* BaSrSn4 in P2/m: DFT-r2SCAN states at the Fermi level 0.059 per eV per atom
* Mg4CuGa5 in I4: DFT-r2SCAN shear modulus 20.3 GPa, Young's modulus 54.0 GPa, Poisson ratio 0.33, density 4.42 g/cm³, hydrostatic bulk modulus 54.0 GPa, universal anisotropy index 1.1
* orthorhombic PdSe2: DFT-r2SCAN density 6.34 g/cm³, energy above competing phases -41 meV/atom, cohesive energy 3.38 eV/atom [experiment: density 6.77 g/cm³ (distorted pyrite-type orthorhombic)]
* C14H7NaO8 in P-1: r²SCAN+rVV10 shear modulus 10.5 GPa, Young's modulus 27.4 GPa, Poisson ratio 0.30, density 1.90 g/cm³, hydrostatic bulk modulus 17.6 GPa, universal anisotropy index 7.1
* 2H-MoS2, complex of substitutional F on the S site and substitutional Se on the S site: DFT-HSE06 (remark: F_S–Se_S(0) has its parts in two layers) transition level above valence band (+1/0) 0.56 eV, transition level below conduction band (+1/0) 0.87 eV
* HfPo in P63/mmc, (10-10) surface plane, film 9.6 angstroms in thickness: DFT-r2SCAN (remark: doubtful: the cells may differ in a second way, such as a distortion that only some of them made, so their differences needn't come from the stated change) work function 3.83 eV
* TmMoO4F in C2/m, missing F atom: r²SCAN with HSE06 band edges (remark: further charges may be stable) zero phonon line (hole capture at charge 0) 3.56 eV, relaxation energy (hole capture at charge 0) 1.26 eV, mean phonon energy (hole capture at charge 0) 74 meV, lower bound on the Huang Rhys factor (hole capture at charge 0) 17.1, classical barrier to nonradiative capture (hole capture at charge 0) 1.05 eV, emission peak if radiative (hole capture at charge 0) 2.30 eV
* Lu2PbBr2 in R-3m: rVV10 density of states within about 0.2 eV of the Fermi level 0.186 states/eV per atom, shear modulus (Hill average) 13.97 GPa, Young's modulus (Hill average) 35.73 GPa, elastic constant C11 54.91 GPa, elastic constant C12 19.31 GPa, elastic constant C13 16.15 GPa